Simulation summary

tetragonal AlLi2NaF6 (P4_2/n, no. 86) by DD-RSH-CAM → offset of the lowest direct gap above the band gap calculated with DD-RSH-CAM 0.12 eV
Ga2YN3 (I-4m2) by HSE06@PBE → theoretical direct band gap 2.845 eV